Simulation summary

AlGa2Sc6 [#71] was studied in r2SCAN, where its spectral reflectance R(λ) at 450 nm equals 48 %, its spectral reflectance R(λ) at 550 nm equals 53 %, its spectral reflectance R(λ) at 633 nm equals 56 % and its spectral reflectance R(λ) at 650 nm equals 57 %. Within r2SCAN, Al2Ga3Zn2 [#71] is found to have a spectral reflectance R(λ) at 450 nm of 83 %, a spectral reflectance R(λ) at 550 nm of 84 %, a spectral reflectance R(λ) at 633 nm of 81 % and a spectral reflectance R(λ) at 650 nm of 82 %. Within r2SCAN, Au4La2SnZn3 [#115] is found to have a spectral reflectance R(λ) at 450 nm of 48 %, a spectral reflectance R(λ) at 550 nm of 62 %, a spectral reflectance R(λ) at 633 nm of 67 % and a spectral reflectance R(λ) at 650 nm of 67 %. Al2Cu5Sc [#123] was studied in r2SCAN, where its spectral reflectance R(λ) at 450 nm equals 48 %, its spectral reflectance R(λ) at 550 nm equals 51 %, its spectral reflectance R(λ) at 633 nm equals 56 % and its spectral reflectance R(λ) at 650 nm equals 59 %. MgRh5Zn4 [P4/mmm] was studied in r2SCAN, where its spectral reflectance R(λ) at 450 nm equals 50 %, its spectral reflectance R(λ) at 550 nm equals 46 %, its spectral reflectance R(λ) at 633 nm equals 46 % and its spectral reflectance R(λ) at 650 nm equals 48 %. Within r2SCAN, CrIn5Mg [#123] is found to have a spectral reflectance R(λ) at 450 nm of 73 %, a spectral reflectance R(λ) at 550 nm of 72 %, a spectral reflectance R(λ) at 633 nm of 73 % and a spectral reflectance R(λ) at 650 nm of 74 %. Within r2SCAN, Ag5Pd3 [#65] is found to have a spectral reflectance R(λ) at 450 nm of 49 %, a spectral reflectance R(λ) at 550 nm of 53 %, a spectral reflectance R(λ) at 633 nm of 57 % and a spectral reflectance R(λ) at 650 nm of 58 %. Within r2SCAN, Sr2AgIn3Ga4 [P-4m2] is found to have a spectral reflectance R(λ) at 450 nm of 56 %, a spectral reflectance R(λ) at 550 nm of 60 %, a spectral reflectance R(λ) at 633 nm of 54 % and a spectral reflectance R(λ) at 650 nm of 54 %.